DFT results

formula	symmetry	functional	remark	net magnetic moment [μB per atom]
Rb2AlH4F	P4/mmm, No. 123	DFT-r2SCAN	-	0.00
TlAlSe2	I4/mcm	r2SCAN+rVV10	-	0.00
Nb2S3	P21/m, No. 11	DFT-r2SCAN	-	0.03
AuV2Te6	C2/m, No. 12	r2SCAN+rVV10	-	0.00
Ca8P5	Amm2, No. 38	r2SCAN+rVV10	-	0.08
Ba4CaNb3O12	Im-3m, No. 229	DFT-r2SCAN	-	0.05
Er2CoGe6	Cmce, No. 64	r2SCAN+rVV10	4f moments left out	0.00
Ni3Ga4O6F6	I-43m, No. 217	PBE+U	-	0.10